First-principles data

DFT-LDA gives Rb$_3$NaBr$_4$ (space group Pm$\bar{3}$m) a ⟨ε$_∞$⟩ of 2.790, a mean long-wavelength refractive index of 1.670 and a birefringence n$_∥$ − n$_⊥$ relative to the optic axis of 0.000.
r2SCAN meta-GGA predicts that CaEu$_3$PdN$_2$ (space group R3m) (remark: the magnetic order is undecided) has a site magnetic moment (max.) of 6.57 μB, a volume magnetization μ$_{0M}$ of 0.00 T, an unsigned degree of spin polarisation at E$_F$ of 0.0 % and an energy change from FM to the most stable non-FM ordering of -1 meV per magnetic atom.